Computed values

r2SCAN run on Zr₁.₈₇₅Rh₁.₁₂₅N₄ [Pnma, orthorhombic], random alloy finished: average Zr–N nearest-neighbor distance = 2.22 Å, average Rh–N nearest-neighbor distance = 2.15 Å
r2SCAN run on Fe₀.₂₅Ni₀.₇₅Si [P2₁3, cubic], random alloy finished: average NN distance d(Fe–Fe) = 2.77 Å, average Fe–Ni nearest-neighbor distance = 2.75 Å, average Fe–Si nearest-neighbor distance = 2.35 Å, average NN distance d(Ni–Ni) = 2.72 Å, average Ni–Si nearest-neighbor distance = 2.39 Å
r2SCAN run on Mo₃Si₀.₂₅Ga₀.₇₅ [Pm3̄n, cubic], random alloy finished: average Mo–Si nearest-neighbor distance = 2.74 Å, average Mo–Ga nearest-neighbor distance = 2.76 Å
r2SCAN run on Sc₀.₁₂₅Bi₀.₈₇₅VO₄ [I4₁/amd, tetragonal], random alloy finished: average Sc–O nearest-neighbor distance = 2.29 Å, average Bi–O nearest-neighbor distance = 2.44 Å